| Crystal | Symmetry | Theory | Remark | Result |
|---|---|---|---|---|
| intermetallic PdAuCu | I4mm, no. 107 | LAK | doubtful: it relaxed to a cell whose proportions differ from the given one's by over 8% | unit cell volume (6 atoms) 95.20 Å³ |
| strontium silver oxide (SrAgO2) | C2/m, no. 12 | r²SCAN+D3(BJ) | - | volume of the unit cell (16 atoms) 243.0 Å³ |
| barium platinum antimonide (BaPtSb) | P-6m2, no. 187 | DFT (PBE) | - | volume of the unit cell 92.97 Å³; number of atoms in the cell 3 |
| intermetallic Zr2WCr3 | R-3m, no. 166 | TM | - | cell volume (hexagonal axes, Z = 3) 282.6 Å³; volume per atom 15.70 Å³ |
| Li5Ni2Fe5O12 | Cm | r²SCAN+U | - | unit-cell volume 428.2 Å³; number of formula units Z 2; volume per atom 8.920 Å³ |
| rock-salt germanium monoselenide | - | PET-OMAD-S (machine-learned potential) | - | cell volume V 171.9 Å³; number of formula units Z 4; volume per atom 21.49 Å³ |
| TiNbMoAl | P4mm | DFT (PBEsol) | - | cell volume V (Z = 1) 64.21 Å³; volume per atom 16.05 Å³ |
| Ba3Hg2Cd2As4 | P-3m1 | MACE-MPA-0 (machine-learned potential) | - | conventional cell volume (11 atoms) 331.6 Å³; volume per atom 30.14 Å³ |
| Nb3Ru4Ge | R-3m | DFT (r2SCAN) | - | unit-cell volume (hexagonal axes, Z = 3) 364.6 Å³; volume per atom 15.19 Å³ |
| tungsten silicide (W3Si4) | I4/mmm, no. 139 | HISS | - | cell volume V (Z = 2) 189.2 Å³ |
| Sc2MnFeIr2Al2 | P-4m2, no. 115 | r²SCAN+rVV10 | doubtful | cell volume V (Z = 1) 121.0 Å³; volume per atom 15.13 Å³ |
| MgAs2O6 | P-31m, no. 162 | PET-OMAD-S (machine-learned potential) | - | cell volume V 92.36 Å³; number of formula units Z 1 |
| rhombohedral Bi | R-3m | DFT (PBE) | - | volume of the conventional unit cell (hexagonal axes, 6 atoms) 224.4 Å³ |
| MoPt2Ni2Si4 | P3m1 | DFT (PBE) | - | unit cell volume 137.4 Å³; number of formula units Z 1 |
| zirconium aluminum silicide (ZrAl2Si) | Cmcm, no. 63 | rev-vdW-DF2 | - | volume of the unit cell (16 atoms) 269.7 Å³ |
| RhCu3Al4 | P4/mmm | DFT (r2SCAN) | - | conventional cell volume (8 atoms) 104.1 Å³ |
| intermetallic Hf2FeNiBi2 | I-42d, no. 122 | DFT (r2SCAN) | - | volume of the conventional unit cell 471.4 Å³; number of atoms in the cell 24 |
| Ca2SeTe | R3m, no. 160 | PET-MAD-S 1.6+D3(BJ) (machine-learned potential) | - | volume of the conventional unit cell (hexagonal axes) 466.7 Å³; number of formula units Z 3 |
| moganite (SiO2) | C2/c | non-SCC DFTB (tight binding) | - | unit cell volume (Z = 12) 451.7 Å³ |
| Cd5MgS3Se3 | P3m1 | DFT (r2SCAN) | - | volume of the conventional unit cell (Z = 1) 319.5 Å³ |
| intermetallic Be5Pt | F-43m, no. 216 | DFT (LDA) | - | conventional cell volume 205.0 Å³; number of atoms in the cell 24 |
| Cd2Zn2SSe3 | P3m1, no. 156 | Stillinger-Weber (force field) | - | conventional cell volume 195.6 Å³; number of formula units Z 1 |
| Be7O6S | R3, no. 146 | DFT (r2SCAN) | - | unit cell volume (hexagonal axes, Z = 3) 326.3 Å³ |
| intermetallic NiPt2Cu3 | Pmmm, no. 47 | SevenNet-l3i5 (machine-learned potential) | - | unit cell volume (6 atoms) 77.83 Å³ |
| KBaB5O9 | P21/c, no. 14 | r²SCAN+D4 | - | cell volume V (64 atoms) 785.3 Å³ |
| Zn8S7Se | P3m1, no. 156 | Stillinger-Weber (force field) | - | cell volume V 322.9 Å³; number of atoms in the cell 16; volume per atom 20.18 Å³ |
| Bi4PO4Cl | C2/m | DFT (PBE) | - | unit cell volume 389.4 Å³; number of formula units Z 2 |
| Cs2SeSO5 | P1, no. 1 | SevenNet-l3i5 (machine-learned potential) | - | unit cell volume (9 atoms) 226.7 Å³ |
| tantalum phosphide (Ta2P3) | Pnma, no. 62 | PET-OMAD-S (machine-learned potential) | - | conventional cell volume 310.6 Å³; number of atoms in the cell 20 |
| iron copper sulfide (FeCuS) | P4/nmm, no. 129 | DFT (PBEsol) | - | unit-cell volume (Z = 2) 75.56 Å³; volume per atom 12.59 Å³ |
| Sr2CdGeN | P21/m, no. 11 | r²SCAN+D3(BJ) | - | unit cell volume 245.3 Å³; number of formula units Z 2 |
| NdMgNi4H7 | F-43m | DFT (r2SCAN) | - | conventional cell volume 444.6 Å³; number of formula units Z 4; volume per atom 8.550 Å³ |